DFT results

| formula | space group | case | method | longest distance from Mg to its first shell of neighbours [Å] | strain normal to the (010) plane [%] |
|---|---|---|---|---|---|
| CdMgO4Zn2 | Pm, monoclinic | -1% biaxial strain in the (010) plane | PBEsol | 1.990 | 1.196 |